First-principles data

Q: What does GLLB-SC give for HgSSeZn [P3m1, no. 156] (at a pressure of 1 GPa)?
A: The hole effective mass (harmonic mean over directions) is 0.218 m₀.

Q: What does DFT (LDA) give for CdCl2-type cadmium dibromide [R-3m, no. 166] ([11-20] axis strained uniaxially by +3%) (remark: doubtful)?
A: The hole effective mass (harmonic mean over directions) is 1.084 m₀.

Q: What does DFT (LDA) give for B3 aluminum monophosphide?
A: The hole effective mass (harmonic mean over directions) is 0.335 m₀.

Q: What does DFT-PBEsol give for MgGeN2 [R-3m]?
A: The hole effective mass (harmonic mean over directions) is 0.693 m₀, the polycrystalline shear modulus in the Voigt-Reuss-Hill approximation is 152.7 GPa, the VRH-averaged elastic modulus E is 364.4 GPa, the C11 is 454.8 GPa and the C12 is 114.2 GPa.

Q: What does DFT-PBEsol give for HgF2 [Fm-3m] (at 1.5 GPa)?
A: The hole effective mass (harmonic mean over directions) is 2.393 m₀.

Q: What does revPBE give for B1 strontium monoselenide ([110] axis strained uniaxially by -1.6%)?
A: The hole effective mass (harmonic mean over directions) is 0.452 m₀, the strain energy per atom is 1.577 meV per atom and the uniaxial stress (tension positive) is -0.944 GPa.

Q: What does DFT-PBEsol give for B1 strontium monotelluride (+1.6% (001) biaxial strain, out-of-plane dimension fixed)?
A: The hole effective mass (harmonic mean over directions) is 0.332 m₀, the strain energy per atom is 5.078 meV per atom and the average of the two in-plane principal stresses (tension taken as positive) is 1.391 GPa.

Experimentally, CdTe (F-43m) has a hole mass of 0.75 m_e (zincblende, 300 K).
Q: What does DFT-PBE give for zinc-blende cadmium(II) telluride?
A: The hole effective mass (harmonic mean over directions) is 0.136 m₀.

Task: estimate the DFT (LDA) result for Al2SSe [R3m, no. 160].
Answer: hole effective mass (harmonic mean over directions) 0.470 m₀

Q: What does DFT-PBEsol give for Zn4Te3Se [P-43m]?
A: The hole effective mass (harmonic mean over directions) is 0.182 m₀, the polycrystalline shear modulus in the Voigt-Reuss-Hill approximation is 24.63 GPa, the VRH-averaged elastic modulus E is 64.00 GPa, the highest Gamma-point phonon wavenumber of the calculated cell is 190.3 cm⁻¹, the excess enthalpy over a mechanical mixture of F-43m ZnSe and F-43m ZnTe is 16.27 meV per atom and the polycrystalline Poisson's ratio ν (Hill average) is 0.299.

Q: What does vdW-DF-C09 give for KLiTe [P4/nmm] (remark: doubtful)?
A: The hole effective mass (harmonic mean over directions) is 0.622 m₀.

Task: estimate the GLLB-SC result for indium monoiodide [Cmcm, no. 63] (at a pressure of 4 GPa).
Answer: hole effective mass (harmonic mean over directions) 0.111 m₀

Q: What does PBEsol+D3 give for MgO2Zn [P3m1, no. 156] ([0001] axis strained uniaxially by +1.5%) (remark: doubtful)?
A: The hole effective mass (harmonic mean over directions) is 0.753 m₀.

Task: estimate the DFT-PBE result for InGaAl8As10 [Cm] (+2% biaxial strain in the (100) plane).
Answer: hole effective mass (harmonic mean over directions) 0.168 m₀, strain energy per atom 8.149 meV per atom and average of the two in-plane principal stresses (tension taken as positive) 2.645 GPa

Q: What does DFT (LDA) give for Al2BP3 [I-4m2, no. 119]?
A: The hole effective mass (harmonic mean over directions) is 0.328 m₀.

Measurements on ZnSe (zincblende, F-43m) at ambient pressure find a hole mass of 0.6 m_e.
Task: estimate the PBE+D3(BJ) result for zinc-blende ZnSe (at a pressure of 1.5 GPa).
Answer: hole effective mass (harmonic mean over directions) 0.233 m₀

Task: estimate the DFT-PBE result for CaO3Zn2 [I4/mmm, no. 139] (remark: doubtful).
Answer: hole effective mass (harmonic mean over directions) 0.975 m₀

Q: What does SCAN give for AsBGaSb [R3m, no. 160]?
A: The hole effective mass (harmonic mean over directions) is 0.151 m₀.

Q: What does DFT-r2SCAN give for LiF [Fm-3m] (+1% uniaxial strain along [001]) (remark: doubtful)?
A: The hole effective mass (harmonic mean over directions) is 2.284 m₀.

Task: estimate the DFT-PBE result for AsB3NP [P3m1, no. 156].
Answer: hole effective mass (harmonic mean over directions) 0.284 m₀

Q: What does DFT-PBE give for B2NP [Pmc21]?
A: The hole effective mass (harmonic mean over directions) is 0.311 m₀.

Task: estimate the DFT-PBEsol result for antifluorite dilithium sulfide.
Answer: hole effective mass (harmonic mean over directions) 0.697 m₀, polycrystalline shear modulus in the Voigt-Reuss-Hill approximation 33.71 GPa, VRH-averaged elastic modulus E 80.06 GPa, C11 86.54 GPa, C12 20.77 GPa and C44 34.27 GPa

Q: What does DFT-PBE give for AlN2Y [P3m1, no. 156]?
A: The hole effective mass (harmonic mean over directions) is 1.931 m₀.

Q: What does WC give for cubic BAs [F-43m] (-1.5% biaxial strain in the (001) plane)?
A: The hole effective mass (harmonic mean over directions) is 0.229 m₀.